Calculated properties

| compound | space group | system | theory | result |
|---|---|---|---|---|
| orthorhombic Sm(SeO₃)Cl | #62 | - | DFT (r2SCAN) | lattice vibrational free energy at 50 K 55 meV per atom; lattice vibrational free energy at 100 K 51 meV per atom; lattice vibrational free energy at 200 K 36 meV per atom; lattice vibrational free energy at 298 K 11 meV per atom; lattice vibrational free energy at 600 K -102 meV per atom; lattice vibrational free energy at 1000 K -307 meV per atom |
| tetragonal Co₄Al₃Si | #123 | pressure: 5 GPa | hybrid DFT (HSE06) | V/N 10.8 A^3/atom |